Calculated properties

CuF (copper monofluoride) (space group P3121, No. 152) by r²SCAN => total magnetic moment 0.00 μB per formula unit
Ti2Co3Cu (space group R-3m) by LDA (remark: another spin order may be lower) => total magnetic moment 1.48 μB per formula unit
Ca2SnMoO6 (space group P21/c, No. 14) by r²SCAN => total magnetic moment 2.0 μB per formula unit
KCa2ScO4 (space group Cmmm) by r2SCAN+rVV10 => total magnetic moment 0.00 μB per formula unit
NbV2Au9 (space group P-3m1) by PBEsol (remark: another spin order may be lower) => total magnetic moment 8.70 μB per formula unit
BiCdSbO6 (space group P312, No. 149) by r2SCAN+rVV10 => total magnetic moment 0.00 μB per formula unit
Sr14Sn3As12 (space group R3, No. 146) by r²SCAN => total magnetic moment 0.00 μB per formula unit
Heusler FeCo2Ge (space group Fm-3m, No. 225) by PBEsol => total magnetic moment 5.5 μB per formula unit
Cd2Sn2AsP3 (space group C2, No. 5) by r2SCAN+rVV10 => total magnetic moment 0.00 μB per formula unit
Ta2MoCo (space group Fm-3m, No. 225) by PBEsol => total magnetic moment 0.94 μB per formula unit
HfRhCoGa (space group F-43m) by MS0 (remark: other calculations of this phase find no net moment) => total magnetic moment 1.00 μB per formula unit
Ru6Cd5P (space group Immm, No. 71) by r²SCAN (remark: another spin order may be lower) => total magnetic moment 4.40 μB per formula unit
Cu2MnAl Heusler alloy (space group Fm-3m) by rVV10 => total magnetic moment 3.43 μB per formula unit
LaNiO2(OH) (space group Pmc21) by r2SCAN+U => total magnetic moment 0.00 μB per formula unit
Cs3EuI5 (space group I4/mcm, No. 140) by PBE => total magnetic moment 7.00 μB per formula unit
Y2CoAuO6 (space group R-3, No. 148) by HSE06 (remark: another spin order may be lower) => total magnetic moment 2.0 μB per formula unit
Cu2NiSiO4 (space group P2/m, No. 10) by vdW-DF-cx (remark: other calculations of this phase find no net moment) => total magnetic moment 2.00 μB per formula unit
Y4Ni3Al (space group Pmm2, No. 25) by r²SCAN => total magnetic moment 0.00 μB per formula unit
CeAgSb2 (space group P4/nmm, No. 129) by PBE => total magnetic moment 0.00 μB per formula unit
Co3Pt2Al (space group P4/mmm, No. 123) by r2SCAN+rVV10 (remark: another spin order may be lower) => total magnetic moment 5.75 μB per formula unit
Ag3F5 (space group P21/m) by r²SCAN => total magnetic moment 0.00 μB per formula unit
Co4GeB (space group Pnma, No. 62) by r²SCAN (remark: the magnetic order is undecided) => total magnetic moment 0.00 μB per formula unit
Mn2Fe3Sb4 (space group P42/m) by PBEsol (remark: the magnetic order is undecided) => total magnetic moment 9.03 μB per formula unit
LiVRh2 (space group Fm-3m) by r²SCAN => total magnetic moment 0.00 μB per formula unit